Calculated properties

crystal; symmetry; theory; hyperbolic window width [eV]; average interband ε₂ between 800 and 2500 nm
W13V3; No. 38; DFT (r2SCAN); 0.00; 31
CoMnTi; No. 74; DFT (r2SCAN); 0.00; 42
Pd4Ca3Si2; No. 12; DFT (r2SCAN); 0.47; 28
SrBiSb; P21/m; r2SCAN+rVV10; 0.00; 32
PdMgLa; No. 62; DFT (r2SCAN); 0.00; 40